compound, symmetry, system, method, energy relative to the unstrained cell [meV/atom], "uniaxial stress, positive in tension [GPa]"
tetragonal Hf2Ti2O, P4/mmm, +2% [110] uniaxial strain, PET-OMAD-S (machine-learned potential), 3.468, 3.453